Calculated properties

We ran DFT-r2SCAN on BaMg8Al4 (I4/mmm) and found that its cell volume is 582.4 Å³, its number of atoms in the cell is 26 and its volume per atom is 22.40 Å³.
We ran SevenNet-0 (machine-learned potential) on tetragonal CsReO$_{4}$ (I4$_{1}$/amd, no. 141) and found that its cell volume V is 554.1 Å³ and its number of atoms in the cell is 24.
When NbTiIr$_{6}$ (P$\bar{6}$m2, no. 187) is calculated with PET-OMAD-S (machine-learned potential), the unit cell volume is 114.8 Å³ and the number of formula units Z is 1.
We ran DFT-PBEsol on IrPd (P4/mmm) and found that its conventional cell volume is 28.46 Å³, its number of atoms in the cell is 2 and its volume per atom is 14.23 Å³.